First-principles data

According to r2SCAN meta-GGA, LaPdAsO (P4/nmm) has a width of the hyperbolic frequency range of 1.30 eV and an absorptive part ε2 of the interband dielectric function averaged from 800 to 2500 nm of 4.6. According to r²SCAN+U+rVV10, Mn3PdO8 (R-3m) has a F_vib including zero-point energy at 50 K of 81 meV per atom, a F_vib including zero-point energy at 100 K of 80 meV per atom, a F_vib including zero-point energy at 200 K of 75 meV per atom, a F_vib including zero-point energy at 298 K of 64 meV per atom, a F_vib including zero-point energy at 600 K of -3 meV per atom and a F_vib including zero-point energy at 1000 K of -146 meV per atom. At the r2SCAN meta-GGA level, CuSbOS (P4/nmm) shows an effective hole mass parallel to the ab plane of 0.44 m₀ and a hole effective mass along [001] of 2.0 m₀. According to r2SCAN meta-GGA, BaCaBiSbO6 (P222) has an EFG Vzz (Bi) of -9.11 ×10²¹ V/m², an asymmetry parameter of the electric field gradient at Bi of 0.36, a Bi quadrupolar coupling magnitude of 93.0 MHz, a maximum bismuth nuclear quadrupole resonance (NQR) frequency of 15.3 MHz, an EFG Vzz (Sb) of -1.41 ×10²¹ V/m² and an asymmetry parameter of the electric field gradient at Sb of 0.94. According to PET-OMAD-S (machine-learned potential), PdGa2Br4Cl2 (I4/mmm) has a lowest optical phonon frequency at Γ (imaginary shown as negative) of -57.15 cm^-1. According to r²SCAN with HSE06 band edges, hydrogen at an interstitial site in AgGaSiS4 (I-4) (at the allowed chemical potentials that minimize its formation energy) has a defect formation energy at mid-gap of 1.68 eV. According to r2SCAN meta-GGA, Rb3LiHg2F9 (P-3m1) has an EFG Vzz (Li) of -0.01 ×10²¹ V/m². At the r²SCAN+U level, FeInGaO4 (Imma) shows a mean local plus induced spin moment per Fe atom of 4 μ_B. According to HSE06 hybrid DFT, a gold atom occupying a zirconium lattice site in ferroelectric orthorhombic ZrO2 has an E(+/0) - E_VBM of 1.33 eV, an E_CBM - E(+/0) of 4.18 eV, an E(0/-) - E_VBM of 1.45 eV, an E_CBM - E(0/-) of 4.06 eV, an E(-/2-) - E_VBM of 2.89 eV and an E_CBM - E(-/2-) of 2.62 eV. At the r2SCAN meta-GGA level, the (101) surface of Ir4Ge3Si (Pm) (ending in Ge over Ge and 2 Ir and, on the other side, ending in Ge over Si) shows an average surface energy of 1.82 J/m² and a mean direction-averaged surface stress (tensile positive) of 2.7 N/m. At the r²SCAN+rVV10 level, KCuS (Pnma) shows a root-mean-square displacement of sulfur atoms along a at 298 K of 0.195 angstrom, an rms displacement u_rms of S along [010] at T = 298 K of 0.160 angstrom and a square root of the c-axis mean-square displacement (MSD) of S at 298 K of 0.180 angstrom. According to r2SCAN meta-GGA, Sr2MgPtO6 (Fm-3m) has a nearest-neighbour Pt–O distance of 1.93 angstrom, a nearest-neighbour Mg–O distance of 2.01 angstrom and a nearest-neighbour Sr–O distance of 2.79 angstrom. At the r2SCAN meta-GGA level, Fr3LiF4 (C2/m) shows a mean Bader effective charge QB of Fr of 0.91 e, a mean Bader effective charge QB of Li of 0.90 e and a mean Bader effective charge QB of F of -0.91 e. According to r2SCAN meta-GGA, Cu6Pd4Po4Te7 (P-3m1) has a cell volume per atom of 22.6 Å³ per atom. At the HSE06 hybrid DFT level, a nitrogen atom occupying an oxygen lattice site in strontianite (SrCO3) (on the 4c site with fractional coordinates (0.1, 0.25, 0.59)) (remark: further charges may be stable) shows an E(0/-) - E_VBM of 3.06 eV and an E_CBM - E(0/-) of 3.38 eV. At the r²SCAN + SOC level, electron transport in LaPdBi (F-43m) (remark: The undoped crystal's own electrons and holes change the coefficient by 10 μV/K or more up to 10¹⁹ per cm³ at 300 K, up to 10²⁰ at 600 K and up to 10²⁰ at 900 K, and the second set's often at heavier doping and lower temperature too. Those values, of which some even have their sign reversed, hang on the gap, and on giving electrons and holes the same relaxation time. HSE06 gives these bands a gap of 0.24 eV) shows a S (900 K, doping 1e+18 cm⁻³) of -12 uV/K, a S (900 K, doping 1e+19 cm⁻³) of -38 uV/K, a S (900 K, doping 1e+20 cm⁻³) of -205 uV/K and a S (900 K, doping 1e+21 cm⁻³) of -137 uV/K. According to r2SCAN meta-GGA, SrPdZn2Ga (Imm2) has a 4d orbital population per Pd atom (occupied states) of 9.5, a band center ε_4d − EF of occupied Pd states of -3.04 eV, a 3d orbital population per Zn atom (occupied states) of 10, a band center ε_3d − EF of occupied Zn states of -7.37 eV, a 4s orbital population per Ga atom (occupied states) of 1.5 and a band center ε_4s − EF of occupied Ga states of -6.36 eV. At the r2SCAN meta-GGA level, HoB4 (P4/mbm) shows a mean Bader effective charge QB of Ho of 1.72 e and a mean Bader effective charge QB of B of -0.43 e. At the r2SCAN meta-GGA level, tetragonal Ruddlesden-Popper Sr3Hf2O7 shows a clamped-ion dielectric permittivity ε(∞) of 3.89, a phonon contribution to the static permittivity of 101, a refr. index of 1.97, a n_max − n_min of 0.011, a R (below Eg) of 0.107 and an electronic polarizability of 20.7 Å³ per formula unit. According to r²SCAN + SOC, electron transport in NaBa4B3N6 (Im-3m) has a S (300 K, doping 1e+18 cm⁻³) of -488 uV/K, a S (300 K, doping 1e+19 cm⁻³) of -305 uV/K, a S (300 K, doping 1e+20 cm⁻³) of -159 uV/K and a S (300 K, doping 1e+21 cm⁻³) of -58 uV/K. At the r²SCAN+rVV10 and r²SCAN level, ordered In0.875Ga0.125P (F-43m) shows a largest longitudinal piezoelectric stress constant of 0.02 C/m², a maximum d33 over all directions of 0.2 pC/N, a maximum shear piezoelectric charge constant of 0.3 pC/N, a magnitude of the hydrostatic piezoelectric coefficient dh of 0.0 pC/N, a longitudinal g_max of 1.7 mV m/N and a maximum thickness-mode electromechanical coupling coefficient k_t² of 0.0 %. According to HSE06 hybrid DFT, jeppeite (K2Ti6O13) has a heat of formation of -3.07 eV atom⁻¹. According to DFT (PBEsol), CdI3 (C2) has an onset of the high-absorption region (α ≥ 10/μm) of 2.149 eV, a R(589 nm) of 30.70 %, an index of refraction at 589 nm of 3.451, an index of refraction at 193 nm of 2.161 and an extinction coefficient k at 193 nm of 1.228. At the r2SCAN meta-GGA level, LaGaTeO6 (P-31c) (for T = 300 K) shows a phonon frequency below which 50% of the heat is carried for a grain size of 100 nm of 80 cm^-1 and a phonon frequency below which 90% of the heat is carried for a grain size of 100 nm of 265 cm^-1.